r²SCAN run on GaSbF6 [C2/m, #12] finished: mean atoms-in-molecules (AIM) basin volume for Ga = 6.5 Å^3, mean atoms-in-molecules (AIM) basin volume for Sb = 15.6 Å^3, mean atoms-in-molecules (AIM) basin volume for F = 15.9 Å^3